First-principles data

Calculations on Sn3Cu2AgS8 [R-3m] with PBEsol yield a cell volume (hexagonal axes, Z = 3) of 875.8 Å³ and a volume per atom of 20.85 Å³.